Crystal; Space group; Method; Voigt–Reuss–Hill shear modulus [GPa]; Young's modulus (Voigt–Reuss–Hill average) [GPa]; νH; Longitudinal wave speed cL in a polycrystal [km s⁻¹]; Speed of sound (shear waves, polycrystal) [km s⁻¹]; θD from the mean sound velocity [K]
Ga2AgCuW4; Pm, monoclinic; PET-OMat-S (machine-learned potential); 49.72; 134.9; 0.356; 4.039; 1.908; 254.2